With r2SCAN meta-GGA, we obtain for cubic RuIrZnSn (space group F-43m, cubic) a modulus of rigidity of 98.3 GPa, an E of 256 GPa, a Poisson ratio (ν) of 0.30, a crystallographic density Dx of 13.2 g/cc, a bulk modulus −V(∂P/∂V) of 217 GPa and a universal elastic anisotropy index of 0.07.